orthorhombic Ta-Mo compound TaMo3 (space group Cmmm); DFT (PBE); unit cell volume: 130.9 Å³; number of atoms in the cell: 8; volume per atom: 16.36 Å³
monoclinic YSc2AlN4 (yttrium scandium aluminum nitride) (space group P2/m); PET-OMAD-S (machine-learned potential); cell volume: 90.92 Å³; number of atoms in the cell: 8
rhombohedral Ti2CSb (space group R-3m); r2SCAN+rVV10; cell volume (hexagonal axes, 12 atoms): 180.7 Å³; volume per atom: 15.06 Å³
tetragonal KBa2Al2F11 (potassium barium aluminum fluoride) (space group I4/mmm); DFT (r2SCAN); unit cell volume: 497.0 Å³; number of atoms in the cell: 32; volume per atom: 15.53 Å³